DFT results

Crystal & Symmetry & Functional & Result \\
\hline
SrMoW$_{5}$S$_{8}$ & P1, #1 & DFT (PBEsol) & conventional cell volume (Z = 1) 275.6 Å³ \\
Mo$_{2}$S$_{3}$ & P2$_{1}$/m, #11 & DFT-LDA & cell volume V 155.8 Å³; number of atoms in the cell 10; volume per atom 15.58 Å³ \\
TaNbN$_{2}$ & Cmc2$_{1}$, #36 & DFT-LDA & volume of the unit cell 167.3 Å³; number of formula units Z 4; volume per atom 10.46 Å³ \\
CoNi$_{2}$Ge & P4/mmm, #123 & MS-B86bl & cell volume V (Z = 1) 44.08 Å³; volume per atom 11.02 Å³ \\
ordered Hf$_{0.125}$Zr$_{0.875}$Si & Cm, #8 & PET-MAD-S 1.6 (machine-learned potential) & volume of the unit cell (32 atoms) 563.2 Å³ \\
ordered Hf$_{0.75}$Ti$_{0.25}$O$_{2}$ & P$\bar{4}$m2, #115 & DFT (PBE) & volume of the unit cell (12 atoms) 132.6 Å³ \\
SrCaNb$_{2}$O$_{6}$ & P4/mmm, #123 & DFT (PBEsol) & volume of the conventional unit cell (10 atoms) 127.7 Å³ \\
Ca$_{3}$Mg$_{6}$Si$_{5}$ & P6$_{3}$/m, #176 & DFT (r2SCAN) & volume of the unit cell 605.6 Å³; number of formula units Z 2 \\
CoPdNi$_{2}$ & R$\bar{3}$m, #166 & DFT (PBEsol) & unit cell volume (hexagonal axes, Z = 3) 139.5 Å³ \\
Ni$_{3}$AuSn$_{6}$ & R$\bar{3}$m, #166 & MACE-MPA-0 (machine-learned potential) & cell volume (hexagonal axes) 617.8 Å³; number of atoms in the cell 30; volume per atom 20.59 Å³ \\
LiLa4AlTiO10 & Cmc21 & DFT (r2SCAN) & unit cell volume 837.1 Å³; number of atoms in the cell 68; volume per atom 12.31 Å³ \\
Fe$_{4}$IrIn$_{5}$ & P4/mmm, #123 & DFT (PBEsol) & unit cell volume (10 atoms) 156.3 Å³; volume per atom 15.63 Å³ \\